Simulation summary

Task: estimate the HSE result for tetragonal Ba2ZnN2 (I4/mmm, #139) (temperature: 300).
Answer: BTE-predicted c-direction phonon thermal conductivity κ_ph at 300 K in HSE06 2.65 W m-1 K-1

Task: estimate the HSE06+D3 result for triclinic GeAsS (P-1, #2) (temperature: 300).
Answer: BTE-predicted c-direction phonon thermal conductivity κ_ph at 300 K in HSE06 4.39 W m-1 K-1